Simulation summary

At the r2SCAN+rVV10 level, K2CeAcTe4 in P2/m, no. 10 shows an effective electron mass in the b direction of 13 mₑ.
At the r²SCAN level, Y2Ni2Zn15 in R-3m, no. 166 shows an average QTAIM charge of Y of 1.65 e, an average QTAIM charge of Ni of -0.34 e and an average QTAIM charge of Zn of -0.18 e.
At the optB88-vdW level, a Ca3PdCu(010) slab in P2_1/m, no. 11 (8.3 Å thick layer) shows a WF of 2.18 eV.
At the PBEsol level, a Ni-on-Zn substitution (Ni_Zn) (3-fold site) in Sr2PdZn5 in P2_1/m, no. 11 (substitution level 1/20) shows a lattice parameter a of 4.446 Å, a unit-cell edge length b of 9.064 Å, a lattice parameter c of 8.348 Å, a doped-site bond distance d_avg, averaged over the 3 nearest neighbours of 2.517 Å and a lattice volume change on a per-atom basis of -1.215 %.
At the r²SCAN level, BaAg2Ga6 in Immm, no. 71 shows a bandwidth of hyperbolic dispersion of 0.00 eV and a mean imaginary part of the interband dielectric function from 800 to 2500 nm of 26.
At the r2SCAN+rVV10 with HSE06 band edges level, a N-on-O substitution (N_O) in Bi2WO4(TeO3)2 in C2/c, no. 15 (Wyck. 8f, x/a = 0.22, y/b = -0.0, z/c = 0.45) shows a zero-phonon line (ZPL) for electron capture at q = 0 of 2.77 eV.
According to PBEsol+DMFT, Ca2NiN2 in C2/m, no. 12 (uniaxial [010] strain of -1%) has a largest screened d-shell local moment in the paramagnetic phase of 0.060 μB and a largest instantaneous d-shell magnetic moment of 1.042 μB.
At the r2SCAN+rVV10 level, CeYBr6 in C2/m, no. 12 shows a m*e (∥ layers) of 9.0 mₑ, a conduction-band density-of-states effective mass of 12 mₑ, an effective density of states in the conduction band at 300 K of 1e+21 per cm³, a spacing of the two lowest conduction bands in the spin channel of the CBM of 0.00 eV, an E_CBM(opposite spin) − E_CBM of 0.80 eV and a DOS effective mass m*_DOS (holes) of 25 mₑ.
According to r²SCAN, Ti6Sn5 in P63/mmc has a DOS(EF) (with SOC) of 0.65 per eV per atom.
According to SevenNet-0 (machine-learned potential), Pt2Ni3TiAl6 in Amm2, no. 38 (uniaxial [100] strain of +0.75%) (remark: doubtful: it relaxed to a cell whose proportions differ from the given one's by over 8%) has an average volume per atom of 13.6 Å^3/atom.
According to r²SCAN, BaCuNpS4 in P2_1/m, no. 11 has a DOS(EF) (with SOC) of 0.28 per eV per atom.
At the r²SCAN level, LaSc2Pt2 in I4/mmm, no. 139 shows a bandwidth of hyperbolic dispersion of 0.00 eV and a mean imaginary part of the interband dielectric function from 800 to 2500 nm of 33.
At the r²SCAN level, MgLa2CrO6 in R-3, no. 148 ((0001) in-plane biaxial strain of +0.8%) shows a calculated electronic band gap of 0.00 eV.
According to r2SCAN+rVV10, Pnma Ru2Si(001) on P4/mmm Sr2Nb5O9(001) has a work of separation of 1.95 J m-2, a shortest nearest-neighbor distance across the interface of 2.19 Å and a work function of Ru2Si minus that of Sr2Nb5O9 of 1.72 eV.
According to r2SCAN with spin–orbit coupling, Ba2AgSbO6 in I4/m, no. 87 has a spin-orbit split-off energy of 0.10 eV, an energy separation of the spin-split valence bands of 0.00 meV, a linear-in-k valence-band spin-splitting parameter of 0.00 eV Å, a conduction-electron spin splitting of 0.00 meV and a SOC-induced spin-splitting parameter α (conduction band) of 0.00 eV Å.
At the r2SCAN+rVV10 with HSE06 band edges level, R-3m MgAl2Se4(0001) on P42/mnm MgF2(110) shows a valence band offset of MgAl2Se4 with respect to MgF2 of 6.06 eV and a conduction band offset of MgAl2Se4 with respect to MgF2 of -1.61 eV.